Computed values

compound	symmetry	system	method	adsorption energy of whole H2S in r2SCAN [eV]
NiAs-type PtSb	P63/mmc	(11-20) surface	r²SCAN	-0.28